We ran PET-OMat-S (machine-learned potential) on In4BPAs4 in Imm2 and found that its lowest optical-branch frequency at the BZ center (negative for an imaginary mode) is -152.4 cm⁻¹.